1. intermetallic CoPt9Ga2 (P4/mmm): DFT (r2SCAN) density of states at the Fermi level 0.71 per eV per atom
2. strontium platinum tin silicide SrPtSn2Si (I4mm): DFT (r2SCAN) density of states at the Fermi level 0.27 per eV per atom
3. niobium tin germanide Nb12Sn3Ge (Pmmm): DFT (r2SCAN) density of states at the Fermi level 1.37 per eV per atom
4. intermetallic SrCoIn4 (Pmma): DFT (r2SCAN) density of states at the Fermi level 0.28 per eV per atom
5. cobalt sulfide CoS2 (Pnnm): DFT (r2SCAN) density of states at the Fermi level 0.33 per eV per atom
6. lead selenide PbSe3 (Pnma): r²SCAN+rVV10 density of states at the Fermi level 0.013 per eV per atom
7. Sc2In2S (R-3m): DFT (r2SCAN) density of states at the Fermi level 0.56 per eV per atom
8. intermetallic Ta2Fe (I4/mmm): DFT (r2SCAN) density of states at the Fermi level 0.39 per eV per atom